{"formula": "CuNiF₄", "sg": "P2₁/c, No. 14", "case": "at 300 K", "xc": "r2SCAN+U", "phonon frequency at which cumulative κ_lat reaches 50% of the total [cm⁻¹]": 77, "phonon frequency at which cumulative κ_lat reaches 90% of the total [cm⁻¹]": 196}
{"formula": "AlN", "sg": "F-43m", "case": "at 600 K", "xc": "DFT-r2SCAN", "phonon frequency at which cumulative κ_lat reaches 50% of the total [cm⁻¹]": 246, "phonon frequency at which cumulative κ_lat reaches 90% of the total [cm⁻¹]": 440}
{"formula": "BaCaMgSbP", "sg": "Cmc2₁, No. 36", "case": "at 300 K", "xc": "r2SCAN+rVV10", "phonon frequency at which cumulative κ_lat reaches 50% of the total [cm⁻¹]": 40, "phonon frequency at which cumulative κ_lat reaches 90% of the total [cm⁻¹]": 136}
{"formula": "GaAlP2", "sg": "R3m", "case": "at 600 K", "xc": "DFT-r2SCAN", "phonon frequency at which cumulative κ_lat reaches 50% of the total [cm⁻¹]": 70, "phonon frequency at which cumulative κ_lat reaches 90% of the total [cm⁻¹]": 166}
{"formula": "SrCrP₂O₇", "sg": "P2₁/c, No. 14", "case": "at 300 K", "xc": "r2SCAN+U", "phonon frequency at which cumulative κ_lat reaches 50% of the total [cm⁻¹]": 56, "phonon frequency at which cumulative κ_lat reaches 90% of the total [cm⁻¹]": 173}
{"formula": "Ba₂YInTe₅", "sg": "Cmc2₁, No. 36", "case": "at 300 K", "xc": "r2SCAN+rVV10", "phonon frequency at which cumulative κ_lat reaches 50% of the total [cm⁻¹]": 30, "phonon frequency at which cumulative κ_lat reaches 90% of the total [cm⁻¹]": 74}
{"formula": "Mo₂SeS₃", "sg": "P-6m2, No. 187", "case": "at 600 K", "xc": "r2SCAN+rVV10", "phonon frequency at which cumulative κ_lat reaches 50% of the total [cm⁻¹]": 105, "phonon frequency at which cumulative κ_lat reaches 90% of the total [cm⁻¹]": 164}
{"formula": "AgO", "sg": "P21/c", "case": "at 600 K", "xc": "DFT-r2SCAN", "phonon frequency at which cumulative κ_lat reaches 50% of the total [cm⁻¹]": 78, "phonon frequency at which cumulative κ_lat reaches 90% of the total [cm⁻¹]": 240}
{"formula": "SrCaAs₂", "sg": "P-62m, No. 189", "case": "at 600 K", "xc": "r2SCAN+rVV10", "phonon frequency at which cumulative κ_lat reaches 50% of the total [cm⁻¹]": 47, "phonon frequency at which cumulative κ_lat reaches 90% of the total [cm⁻¹]": 97}
{"formula": "magnesium dititanate", "sg": "C2/c, No. 15", "case": "at 600 K", "xc": "DFT-r2SCAN", "phonon frequency at which cumulative κ_lat reaches 50% of the total [cm⁻¹]": 96, "phonon frequency at which cumulative κ_lat reaches 90% of the total [cm⁻¹]": 312}
{"formula": "WMo₃Te₂Se₂S₄", "sg": "P3m1, No. 156", "case": "at 600 K", "xc": "r2SCAN+rVV10", "phonon frequency at which cumulative κ_lat reaches 50% of the total [cm⁻¹]": 88, "phonon frequency at which cumulative κ_lat reaches 90% of the total [cm⁻¹]": 141}
{"formula": "Sr₂ZrSnO₆", "sg": "P2₁/c, No. 14", "case": "at 600 K", "xc": "DFT-r2SCAN", "phonon frequency at which cumulative κ_lat reaches 50% of the total [cm⁻¹]": 66, "phonon frequency at which cumulative κ_lat reaches 90% of the total [cm⁻¹]": 320}
{"formula": "MgHgSn₂As₄", "sg": "I-4, No. 82", "case": "at 300 K", "xc": "r2SCAN+rVV10", "phonon frequency at which cumulative κ_lat reaches 50% of the total [cm⁻¹]": 21, "phonon frequency at which cumulative κ_lat reaches 90% of the total [cm⁻¹]": 86}
{"formula": "CuGaAlO4", "sg": "P4122", "case": "at 300 K", "xc": "DFT-r2SCAN", "phonon frequency at which cumulative κ_lat reaches 50% of the total [cm⁻¹]": 71, "phonon frequency at which cumulative κ_lat reaches 90% of the total [cm⁻¹]": 131}
{"formula": "Ba₆PtTi₅O₁₈", "sg": "P3m1, No. 156", "case": "at 300 K", "xc": "DFT-r2SCAN", "phonon frequency at which cumulative κ_lat reaches 50% of the total [cm⁻¹]": 56, "phonon frequency at which cumulative κ_lat reaches 90% of the total [cm⁻¹]": 200}
{"formula": "Ba₂GdInSe₅", "sg": "Cmc2₁, No. 36", "case": "at 600 K", "xc": "r2SCAN+rVV10", "phonon frequency at which cumulative κ_lat reaches 50% of the total [cm⁻¹]": 35, "phonon frequency at which cumulative κ_lat reaches 90% of the total [cm⁻¹]": 89}
{"formula": "CdAl₄Sb₄S", "sg": "R3m, No. 160", "case": "at 600 K", "xc": "r2SCAN+rVV10", "phonon frequency at which cumulative κ_lat reaches 50% of the total [cm⁻¹]": 50, "phonon frequency at which cumulative κ_lat reaches 90% of the total [cm⁻¹]": 94}
{"formula": "Sr2Al2GeO7", "sg": "P21", "case": "at 300 K", "xc": "DFT-r2SCAN", "phonon frequency at which cumulative κ_lat reaches 50% of the total [cm⁻¹]": 51, "phonon frequency at which cumulative κ_lat reaches 90% of the total [cm⁻¹]": 177}
{"formula": "BeSnAsP", "sg": "Cc, No. 9", "case": "at 300 K", "xc": "DFT-r2SCAN", "phonon frequency at which cumulative κ_lat reaches 50% of the total [cm⁻¹]": 48, "phonon frequency at which cumulative κ_lat reaches 90% of the total [cm⁻¹]": 94}
{"formula": "Y₃CrO₆", "sg": "R-3, No. 148", "case": "at 600 K", "xc": "r2SCAN+U", "phonon frequency at which cumulative κ_lat reaches 50% of the total [cm⁻¹]": 67, "phonon frequency at which cumulative κ_lat reaches 90% of the total [cm⁻¹]": 168}
{"formula": "CrVS₃", "sg": "P2₁/m, No. 11", "case": "at 600 K", "xc": "DFT-r2SCAN", "phonon frequency at which cumulative κ_lat reaches 50% of the total [cm⁻¹]": 73, "phonon frequency at which cumulative κ_lat reaches 90% of the total [cm⁻¹]": 177}
{"formula": "A15 Mo₃Ge", "case": "at 300 K", "xc": "DFT-r2SCAN", "phonon frequency at which cumulative κ_lat reaches 50% of the total [cm⁻¹]": 123, "phonon frequency at which cumulative κ_lat reaches 90% of the total [cm⁻¹]": 219}
{"formula": "AgSb₅O₁₃", "sg": "Cmcm, No. 63", "case": "at 300 K", "xc": "DFT-r2SCAN", "phonon frequency at which cumulative κ_lat reaches 50% of the total [cm⁻¹]": 102, "phonon frequency at which cumulative κ_lat reaches 90% of the total [cm⁻¹]": 267}
{"formula": "RbMgAuSe2", "sg": "Cmme", "case": "at 300 K", "xc": "r2SCAN+rVV10", "phonon frequency at which cumulative κ_lat reaches 50% of the total [cm⁻¹]": 43, "phonon frequency at which cumulative κ_lat reaches 90% of the total [cm⁻¹]": 283}